- Cs2TlIrCl6 [Fm-3m]: r2SCAN+rVV10 normalized first moment of the occupied Ir 5d projected density of states about the VBM -1.97 eV, 3p-projected electron count per Cl site in the occupied bands 5.5, normalized first moment of the occupied Cl 3p projected density of states about the VBM -2.92 eV
- PdBiAgSe$_3$ [P2$_1$2$_1$2$_1$]: r2SCAN+rVV10 normalized first moment of the occupied Pd 4d projected density of states about the VBM -2.80 eV, 4p-projected electron count per Se site in the occupied bands 4.5, normalized first moment of the occupied Se 4p projected density of states about the VBM -2.90 eV
- InTl$_4$K$_3$I$_8$ [R-3m]: r2SCAN+rVV10 normalized first moment of the occupied In 5s projected density of states about the VBM -3.02 eV, 5p-projected electron count per In site in the occupied bands 1.0, 5p-projected electron count per I site in the occupied bands 5.4, normalized first moment of the occupied I 5p projected density of states about the VBM -2.19 eV
- InAuTl2Br6 [P1, triclinic]: r2SCAN+rVV10 normalized first moment of the occupied In 5s projected density of states about the VBM -6.04 eV, 5p-projected electron count per In site in the occupied bands 1.5, 4p-projected electron count per Br site in the occupied bands 5.3, normalized first moment of the occupied Br 4p projected density of states about the VBM -1.88 eV
- AgCeFrTe$_3$ [P2$_1$/m]: r2SCAN+rVV10 normalized first moment of the occupied Te 5s projected density of states about the VBM -10.53 eV, 5p-projected electron count per Te site in the occupied bands 4.6, normalized first moment of the occupied Te 5p projected density of states about the VBM -1.90 eV
- InLaBa$_3$Se$_6$ [R-3c]: r2SCAN+rVV10 normalized first moment of the occupied In 5s projected density of states about the VBM -5.59 eV, 5p-projected electron count per In site in the occupied bands 1.7, 4p-projected electron count per Se site in the occupied bands 5.0, normalized first moment of the occupied Se 4p projected density of states about the VBM -1.37 eV
- SnNa$_5$As$_3$ [P2$_1$/c]: r2SCAN normalized first moment of the occupied As 4p projected density of states about the VBM -1.42 eV
- Al$_2$KCsCl$_8$ [R-3]: r2SCAN+rVV10 normalized first moment of the occupied Cl 3p projected density of states about the VBM -1.08 eV
- TiMnTlCl$_6$ [Cc]: r2SCAN+U+rVV10 normalized first moment of the occupied Ti 3d projected density of states about the VBM -2.52 eV, 3p-projected electron count per Cl site in the occupied bands 5.5, normalized first moment of the occupied Cl 3p projected density of states about the VBM -3.18 eV
- BiK$_2$HCl$_6$ [P1]: r2SCAN+rVV10 normalized first moment of the occupied H 1s projected density of states about the VBM -5.45 eV, 3p-projected electron count per Cl site in the occupied bands 5.5, normalized first moment of the occupied Cl 3p projected density of states about the VBM -1.44 eV
- CeK$_2$SbSe$_4$ [P2/m]: r2SCAN+rVV10 normalized first moment of the occupied Sb 5s projected density of states about the VBM -8.92 eV, 5p-projected electron count per Sb site in the occupied bands 2.3, 4p-projected electron count per Se site in the occupied bands 4.8, normalized first moment of the occupied Se 4p projected density of states about the VBM -2.83 eV
- PaHg$_2$AgI$_6$ [P-3m1]: r2SCAN+rVV10 normalized first moment of the occupied Pa 5f projected density of states about the VBM -1.25 eV, 5p-projected electron count per I site in the occupied bands 5.1, normalized first moment of the occupied I 5p projected density of states about the VBM -1.91 eV
- PaCs$_2$Cl$_6$ [P-3m1]: r2SCAN+rVV10 normalized first moment of the occupied Cl 3p projected density of states about the VBM -4.09 eV
- HgTl$_2$TeSe [P2$_1$/m]: r2SCAN+rVV10 normalized first moment of the occupied Te 5s projected density of states about the VBM -10.89 eV, 5p-projected electron count per Te site in the occupied bands 4.6, normalized first moment of the occupied Te 5p projected density of states about the VBM -2.08 eV, 4p-projected electron count per Se site in the occupied bands 4.6, normalized first moment of the occupied Se 4p projected density of states about the VBM -2.08 eV
- RbAuPaTe3 [Cmcm]: r2SCAN+rVV10 normalized first moment of the occupied Pa 5f projected density of states about the VBM -0.70 eV, 5s-projected electron count per Te site in the occupied bands 1.7, normalized first moment of the occupied Te 5s projected density of states about the VBM -11.29 eV, 5p-projected electron count per Te site in the occupied bands 4.5, normalized first moment of the occupied Te 5p projected density of states about the VBM -2.76 eV
- UCa$_2$K$_3$S$_6$ [C2/m]: r2SCAN+rVV10 normalized first moment of the occupied S 3p projected density of states about the VBM -1.72 eV